First-principles data

crystal, space group, functional, result
InAlSb2, #8, PET-OMat-S (machine-learned potential), unit cell volume (8 atoms) 209.0 Å³
NiPtSi4, #123, TM, unit cell volume (6 atoms) 86.12 Å³
Cs2SiP2, #72, DFT-r2SCAN, unit cell volume (Z = 4) 668.8 Å³
CaF2 (calcium fluoride), #194, DFT-r2SCAN, unit cell volume 72.07 Å³; number of formula units Z 2; volume per atom 12.01 Å³
AgCOBr, #31, r²SCAN+D3(BJ), unit cell volume 176.3 Å³; number of formula units Z 2
Pd2InSe3, #164, r²SCAN+rVV10, unit cell volume (Z = 2) 248.4 Å³; volume per atom 20.70 Å³
CsAg2Cl3, #71, r²SCAN+D3(BJ)-ATM+SOC, unit cell volume (12 atoms) 334.1 Å³
Fe2Co2Cu5Au3, Cm, EAM (force field), unit cell volume 311.8 Å³; number of atoms in the cell 24
BaNiS2, P4/nmm, PET-OMAD-S (machine-learned potential), unit cell volume 165.7 Å³; number of atoms in the cell 8; volume per atom 20.71 Å³
CsVOBrCl3, P1, DFT-HSE06, unit cell volume (Z = 1) 222.5 Å³
NaBC, #194, r²SCAN+rVV10, unit cell volume 56.40 Å³; number of atoms in the cell 6
MgHg3O4, #65, DFT-HSE06, unit cell volume 212.9 Å³; number of formula units Z 2; volume per atom 13.30 Å³